We ran r2SCAN meta-GGA on C14 Laves phase EuMg2 (remark: metallic, and in good metals electrons carry most of the heat) and found that its Pugh's ductility index (B/G) is 1.41, its longitudinal speed of sound is 3.84 km s⁻¹, its transverse sound velocity is 2.32 km s⁻¹, its mean sound speed is 2.57 km s⁻¹, its Debye temp. is 248 K and its κ_ph,min is 0.50 W m-1 K-1.